LiAl2NbN4 (Pmn21) by r2SCAN, at 0 K, by one route → spontaneous polarization 122.3 μC/cm2